DFT results

HSE06 predicts that Ca2 Ge1 O6 Si1 in Fm-3m (1/1 superlattice) (remark: doubtful) has a hole mass (harmonic mean over directions) of 0.885 m_e. PBEsol gives Cd1 F2 Se2 Sr2 in P-4m2 (remark: doubtful) a hole mass (harmonic mean over directions) of 0.659 m_e.